Computed values

compound  space group  system  functional  total magnetic moment per atom [μB per atom]
Tl₃Ce₂NpSe₆  C2/m  -  r2SCAN+rVV10  0.50
perovskite GdScO₃  -  -  r2SCAN  0.00
Pd₃PtI₄Br₄  P2₁  -  r2SCAN  0.00
Ag₂AuSb  I4/mmm  -  r2SCAN  0.00
Fe₅Si  C2/m  -  r2SCAN  2.07
SrLa₂Y₂O₇  Cmcm  -  HSE06  0.00
VAu  P4/nmm  at 4 GPa  LDA  0.14
Ti2Co4Ga3  P-3m1  -  r2SCAN  0.54
BiSb₂Te₃  P-3m1  -  rev-vdW-DF2  0.00
BaCr₂VO₆  Cmc2₁  -  r2SCAN+U  0.00
K₂Au₃  Immm  -  r2SCAN  0.00
Gd₄Al₄O₁₁  P1  -  r2SCAN  0.00